DFT results

1. ScSbS<sub>3</sub> (space group Pnma): r2SCAN+D4 volume of the conventional unit cell (Z = 4) 461.2 Å³
2. Cd<sub>3</sub>HgZn<sub>4</sub>Se<sub>8</sub> (space group R3m): Stillinger-Weber (force field) volume of the conventional unit cell (hexagonal axes) 1206 Å³, number of formula units Z 3
3. antiperovskite Sr3SnO (space group Pm-3m): LDA volume of the conventional unit cell 126.9 Å³, number of atoms in the cell 5
4. LaCu<sub>2</sub>P<sub>2</sub> (space group P-3m1): PET-MAD-S 1.6 (machine-learned potential) volume of the conventional unit cell (Z = 1) 91.88 Å³